First-principles data

Crystal & Symmetry & Case & Functional & Result \\
\hline
PaS2I & Pmmn & absolute temperature 600 K & r2SCAN+rVV10 & lattice thermal conductivity (κl) along [100] 2.6 W/(m·K); lattice thermal conductivity along the b axis 2.0 W/(m·K); lattice thermal conductivity along the c axis 0.48 W/(m·K) \\
In4NP2As & R3m & at 2 GPa & DFT (PBEsol) & lowest zone-center optical phonon frequency (negative if imaginary) 32.89 cm^-1 \\
hafnium diselenide & Pbca & - & DFT (PBEsol) & lowest zone-center optical phonon frequency (negative if imaginary) 44.83 cm^-1 \\
Bi2CuO4 & P4/ncc & neutral O vacancy, O-rich & r2SCAN+rVV10 & E_form 3.4 eV \\